crystal & symmetry & case & method & remark & result \\
\hline
TlSe-type InGaTe2 & I4/mcm & - & r2SCAN+rVV10 & - & In 5s PDOS per atom integrated over occupied states 1.8; centre of gravity of the occupied In 5s states with respect to the Fermi energy -3.93 eV; In 5p PDOS per atom integrated over occupied states 1.2; Ga 4s PDOS per atom integrated over occupied states 1.2; centre of gravity of the occupied Ga 4s states with respect to the Fermi energy -7.32 eV; Ga 4p PDOS per atom integrated over occupied states 1.9 \\
MoS₂ monolayer in contact with Ru(0001) & - & - & r2SCAN+rVV10 & - & unrelaxed separation energy per unit area 1.75 J/m2; out-of-plane spacing between the 2D layer and the electrode 2.26 angstrom; contact work function 5.07 eV; VL shift on addition of the two-dimensional layer -0.248 eV \\
zircon-type HfSiO₄ & - & P–H defect pair (P_Si–Hᵢ) & hybrid DFT (HSE06) & - & binding energy of the complex (p-type limit, EF = Ev, energy cost of separating the pair) -0.37 eV; binding energy of the complex (EF = Ev + Eg/2, energy cost of separating the pair) -0.37 eV; binding energy of the complex (neutral pair from neutral constituents, energy cost of separating the pair) 3.93 eV \\
CuMgZn₂S₄ & I-42m & - & DFT (r2SCAN) & - & interband contribution to ε2 at 0.5 eV 11; interband contribution to ε2 at 0.75 eV 3.3; interband contribution to ε2 at 1 eV 2.3; interband contribution to ε2 at 1.25 eV 2.4; interband contribution to ε2 at 1.5 eV 1.3; interband contribution to ε2 at 2 eV 0.72 \\
CuNbO3 & P21/c & (010) surface, ending in 2 O over O, from the bulk band edges & hybrid DFT (HSE06) & - & surface IP 6.32 eV \\
Rb₄Mg₃H₁₀ & Cmce & Rb self-interstitial, in equilibrium with the phases into which the crystal would decompose & r2SCAN with HSE06 band edges & further charges may be stable & defect formation energy ΔHD,q (q = +1, EF = EV) -1.29 eV \\
BaNi(SeO3)2 & C2/c & - & r2SCAN+U & - & stiffness matrix element C11 69.6 GPa; stiffness matrix element C12 32.7 GPa; stiffness matrix element C13 39.3 GPa; stiffness matrix element C22 80.1 GPa; stiffness matrix element C23 46.7 GPa; stiffness matrix element C33 102 GPa \\
K₂Mg(SeO₃)₂ & R-3m & - & DFT (r2SCAN) & - & E_above_hull 0.0 meV/atom; cohesive energy Ec 4.04 eV atom⁻¹; mass per unit volume 3.62 g/cm³ \\
RbScO₂ & P6₃/mmc & at 300 K & DFT (r2SCAN) & - & median mean free path of heat carriers 17 nm; median heat-carrier speed 3.4 km/s; κ-weighted median phonon relaxation time 6.9 ps \\
monoclinic HfO₂ & - & Mg–Nb defect pair (Mg_Hf–Nb_Hf) & DFT (r2SCAN) & - & metastable (0/-) CTL above the VBM 0.17 eV \\
Ba₂CuMo₂F₁₄ & C2/c & - & r2SCAN+U & - & F 2p PDOS per atom integrated over occupied states 5.6; occupied F 2p band centre relative to the VBM -4.05 eV \\
Cs₂SeBr₄Cl₂ & I4/mmm & - & r2SCAN+rVV10 & - & per-axis rms displacement of Cs atoms from equilibrium at 298 K 0.164 angstrom; per-axis rms displacement of Se atoms from equilibrium at 298 K 0.132 angstrom; per-axis rms displacement of Br atoms from equilibrium at 298 K 0.157 angstrom; per-axis rms displacement of Cl atoms from equilibrium at 298 K 0.166 angstrom \\